DFT results

We ran DFT (r2SCAN) on tetragonal intermetallic Ir4PdGa5 in P4/mmm and found that its electrons per atom (filled shells, Ga 4p) is 2.1 and its band centre from the Fermi level (filled shells, Ga 4p) is -5.23 eV.
We ran DFT (r2SCAN) on orthorhombic barium indium gallium germanide (BaInGa2Ge) in Imm2 and found that its mean interband ε2 from 800 to 2500 nm is 33.
When C6H8N2O in P21/c is calculated with r²SCAN+rVV10, the energy above hull is 162 meV/atom, the cohesive energy is 4.75 eV/atom and the density is 1.39 g/cm³.
We ran r²SCAN+rVV10 on C13H10ClI2N in C2/c and found that its hole mass (at 19° from c) is 1.1 m_e and its hole mass (at 19° from the normal to the bc plane) is 8.0 m_e.
When rhombohedral gadolinium manganese vanadium oxide (GdMn3V4O12) in R-3 is calculated with r²SCAN+U, the electrons per atom (filled shells, V 3d) is 3.1, the band centre from the valence band top (filled shells, V 3d) is -2.93 eV, the electrons per atom (filled shells, O 2p) is 5.0 and the band centre from the valence band top (filled shells, O 2p) is -4.71 eV.
When hafnium silicon aluminum oxynitride glass (Si/(Hf+Si+Al) = 0.25, Al/(Hf+Si+Al) = 0.21, N/(N+O) = 0.3) is calculated with r²SCAN+rVV10 (remark: a learned potential made the glass; this method failed its lab check; its conductivities tend to be low), the Allen-Feldman thermal conductivity (600 K) is 0.923 W/(m K).
When wolframite-type InVO4 in P2/c is calculated with DFT (r2SCAN), the formation energy is -2.2 eV/atom.
When the (001) surface of tetragonal copper indium gallium telluride (Cu2InGaTe4) in I-4 (a half-occupied layer of CuIn termination above 2 Te, from the bulk band edges) is calculated with r²SCAN+rVV10, the surface electron affinity is 3.9 eV.
When orthorhombic magnesium selenide (MgSe2) in Pnnm (on the lattice of MgTe2) is calculated with PET-OMAD-S (machine-learned potential), the lowest optical phonon at the zone centre (negative if imaginary) is 57.00 cm⁻¹.
When Ba3Hf2O7 in I4/mmm (+1.5% biaxial strain in the (100) plane) is calculated with DFT (r2SCAN), the lowest optical phonon at the zone centre (negative if imaginary) is 62.13 cm⁻¹, the mean electronic relative permittivity is 4.137 and the long-wavelength refractive index (mean over directions) is 2.034.
We ran DFT (r2SCAN) on cubic neodymium iron antimonide (NdFe4Sb12) in Im-3 and found that its bulk modulus is 76 GPa.
We ran DFT (r2SCAN) on orthorhombic strontium yttrium sulfide (SrY2S4) in Pnma (at 300 K) and found that its median speed (heat carriers along the best direction) is 2.0 km/s and its median lifetime (heat carriers along the best direction) is 5.3 ps.